YOI/HfSSe heterobilayer | r2SCAN+rVV10 with HSE06 band edges (remark: this method failed a lab check: barrier for holes) | hole barrier from the lower sheet into the upper 0.658 eV
Mg(OH)2/MoTe2 heterobilayer | r2SCAN+rVV10 with HSE06 band edges (remark: this method failed a lab check: barrier for holes) | hole barrier from the lower sheet into the upper 0.623 eV
PtSTe/phosphorene heterobilayer | r2SCAN+rVV10 with HSE06 band edges (remark: this method failed a lab check: barrier for holes) | hole barrier from the lower sheet into the upper -0.312 eV
MgCl2/SnS2 heterobilayer | r2SCAN+rVV10 with HSE06 band edges (remark: this method failed a lab check: barrier for holes) | hole barrier from the lower sheet into the upper 1.82 eV
TeO2 on SnS | r2SCAN+rVV10 with HSE06 band edges (remark: this method failed a lab check: barrier for holes) | hole barrier from the lower sheet into the upper 1.550 eV
MgI2/BiClTe heterobilayer | r2SCAN+rVV10 with HSE06 band edges (remark: this method failed a lab check: barrier for holes) | hole barrier from the lower sheet into the upper 0.809 eV
PtSeS/ZrS2 heterobilayer | r2SCAN+rVV10 with HSE06 band edges (remark: this method failed a lab check: barrier for holes) | hole barrier from the lower sheet into the upper -0.248 eV
CaI2/ZrNCl heterobilayer | r2SCAN+rVV10 with HSE06 band edges (remark: this method failed a lab check: barrier for holes) | hole barrier from the lower sheet into the upper -0.338 eV
HfSSe/MoSeTe heterobilayer | r2SCAN+rVV10 with HSE06 band edges (remark: unreliable, as it has next to no gap; this method failed a lab check: barrier for holes) | hole barrier from the lower sheet into the upper 1.10 eV
PtSTe/MoSe2 heterobilayer | r2SCAN+rVV10 with HSE06 band edges (remark: this method failed a lab check: barrier for holes) | hole barrier from the lower sheet into the upper -0.598 eV